Compound	Symmetry	Case	Method	Remark	Surface energy [J/m²]	experiment
CdSnSbP	I212121	(001) surface	r2SCAN+rVV10	-	0.58	-
lanthanum indium telluride La2InTe	P4/mmm	(102) surface	r²SCAN	-	0.62	-
niobium vanadium oxide Nb3V7O20	P1	(010) surface	r²SCAN	-	0.99	-
CaTe2	Pa-3	(210) surface	r²SCAN	-	0.44	-
Ti4ZnGa3	Fmmm	(001) surface, ending in half a plane of ZnGa over 2 Ti	r²SCAN	-	2.03	-
Ba2CaWO6 (barium calcium tungstate)	I4/m	(100) surface	r²SCAN	-	1.07	-
SrMnSi	P4/nmm	(100) surface, 5.9 Å film	PBEsol	-	1.16	-
Se2I2	Aea2	(311) surface	r2SCAN+rVV10	-	0.21	-
Ti2CO	R-3m	(10-14) surface	r²SCAN	-	1.66	-
Gd2CuO4	I4/mmm	(100) surface, 5.8 Å film	r²SCAN	doubtful: it includes the strain energy of another functional's geometry	1.39	-
NiCu3Al3	R3m	(11-20) surface, 5.4 Å film	EAM (force field)	-	1.48	-
K2CdSb(SH)S3	P-1	(011) surface, outermost layer K, subsurface SH and S	r2SCAN+rVV10	-	0.34	-
Zr4N5	I4/m	(100) surface	r²SCAN	-	1.47	-
MnFe2Ga	Immm	(010) surface, 6.0 Å film	HISS	doubtful: it includes the strain energy of another functional's geometry	1.20	-
ZrTiAg intermetallic	P4/nmm	(001) surface, film 9.3 angstroms in thickness	HSE06	doubtful: it includes the strain energy of another functional's geometry	1.33	-
Cd4BeTe5	I-4	(210) surface	r2SCAN+rVV10	-	0.40	-
Co3Zn2Ge2	R-3m	(01-12) surface	r²SCAN	-	1.40	-
rocksalt hafnium carbide	-	(100) surface	r²SCAN	-	1.86	HfC (phase not stated): mean surface energy 1.825 J/m² (1773 K, multiphase equilibrium)
vanadium molybdenum boride VMo2B2	P4/mbm	(101) surface, film 9.6 angstroms in thickness	HSE06	doubtful: it includes the strain energy of another functional's geometry	3.85	-
lanthanum vanadium oxide La3VO7	Cm	(131) surface	r²SCAN	may be polar	0.83	-
CsRbPt intermetallic	P6_3/mmc	(0001) surface	r2SCAN+rVV10	-	0.33	-
BaAgCuSiSe4	I-4	(101) surface	r2SCAN+rVV10	perhaps lowered by a distortion	0.57	-
lanthanum rhodium aluminum germanide La3RhAl3Ge2	P-62m	(10-10) surface, film 18.7 angstroms in thickness	r²SCAN	-	0.98	-
BaTeS3	Pnma	(010) surface	r2SCAN+rVV10	-	0.40	-
Al5Si18C20PN4	Pm	(001) surface	r²SCAN	may be polar	3.41	-
Cs2TcBr4I2	I4/mmm	(100) surface, 3.9 Å film	rev-vdW-DF2	doubtful: it includes the strain energy of another functional's geometry	0.21	-
GaAl(BO3)2	R-3	(10-11) surface, outermost layer a half-occupied layer of Ga, subsurface O	r²SCAN	-	1.57	-
barium gold antimonide BaAuSb	F-43m	(110) surface	r²SCAN	perhaps lowered by a distortion	0.20	-
TaMnCo4 intermetallic	F-43m	(210) surface	r²SCAN	-	2.78	-
Cu3SbTe4	I-42m	(112) surface	r2SCAN+rVV10	-	0.42	-
praseodymium iron germanide PrFeGe3	I4mm	(001) surface	r²SCAN	-	1.06	-
In3PAs2	I-4m2	(100) surface, 8.5 Å film	PBEsol	-	0.59	-